| Crystal | Space group | Functional | Remark | Result |
|---|---|---|---|---|
| ScV3O6 | R3 | r2SCAN+rVV10 | - | unit cell volume (hexagonal axes) 309.9 Å³; number of formula units Z 3 |
| Sn5MgO6 | P4mm | DFT (LDA) | - | cell volume 202.2 Å³; number of formula units Z 1 |
| K4VSb3O12 | R-3m | DFT-r2SCAN | - | unit cell volume (hexagonal axes, 60 atoms) 841.8 Å³ |
| Cd5SSe4 | C2/m | PET-MAD-S 1.6 (machine-learned potential) | - | unit cell volume 447.5 Å³; number of atoms in the cell 20; volume per atom 22.38 Å³ |
| Mn3TeO6 | P21/c | DFT-r2SCAN | - | unit cell volume (Z = 2) 224.2 Å³ |
| HfTa2Rh3Zn6 | Cmm2 | HSE12 | - | unit cell volume (Z = 2) 367.4 Å³ |
| Nb6GaGe | Pm-3 | MACE-MPA-0 (machine-learned potential) | - | volume of the conventional unit cell 137.7 Å³; number of atoms in the cell 8 |
| Hg2NBr | R3m | PET-OMat-S+D3(BJ) (machine-learned potential) | - | unit cell volume (hexagonal axes) 289.8 Å³; number of formula units Z 3; volume per atom 24.15 Å³ |
| Li2MoRuAl4 | Cmmm | DFT-r2SCAN | - | volume of the conventional unit cell (Z = 2) 223.0 Å³ |
| NiMoCl6 | R-3 | r2SCAN+U+rVV10 | - | unit-cell volume (hexagonal axes, 24 atoms) 506.2 Å³ |
| Mg2Zn3Al | R-3m | vdW-DF2 | - | conventional cell volume (hexagonal axes, Z = 3) 336.5 Å³ |
| LiTiO2 | C2/m | DFT-PBEsol | - | volume of the unit cell 138.6 Å³; number of atoms in the cell 16; volume per atom 8.660 Å³ |
| CuZn4(TeO3)4Cl2 | P-1 | DFT-r2SCAN | - | unit cell volume (23 atoms) 374.7 Å³ |
| perovskite MgGeO3 | Pnma | DFT (LDA) | - | unit cell volume 183.5 Å³; number of atoms in the cell 20 |
| Sc2NbSb | P4/mmm | MS-B86bl | - | unit cell volume 85.23 Å³; number of atoms in the cell 4 |
| Co3NiSi4 | R3 | DFT-r2SCAN | - | cell volume (hexagonal axes) 255.4 Å³; number of formula units Z 3 |
| ZrMoSe4 | Cm | GFN1-xTB (tight binding) | - | unit-cell volume (Z = 2) 263.7 Å³ |
| Ta10Sb5As2Te | Pm | r2SCAN+rVV10 | - | cell volume V 363.1 Å³; number of formula units Z 1 |
| Ba2ZrS4 | I4/mmm | vdW-DF3-opt2 | - | volume of the unit cell 383.9 Å³; number of atoms in the cell 14 |
| CuBiSCl2 | Cmcm | DFT-PBEsol | doubtful: it relaxed to a cell whose proportions differ from the given one's by over 8% | unit cell volume 419.9 Å³; number of formula units Z 4 |
| Fe3Pt4Ga | Pmmm | DFT-PBEsol | - | unit cell volume 109.5 Å³; number of formula units Z 1 |
| Dy3O4I | P4/mmm | DFT-r2SCAN | - | conventional cell volume 142.8 Å³; number of formula units Z 1 |
| LiGa3As2Se2 | P-4m2 | rev-vdW-DF2 | - | unit cell volume 186.8 Å³; number of formula units Z 1; volume per atom 23.35 Å³ |
| In2TiF6 | C2/m | DFT-PBEsol | - | unit-cell volume 312.8 Å³; number of atoms in the cell 18; volume per atom 17.38 Å³ |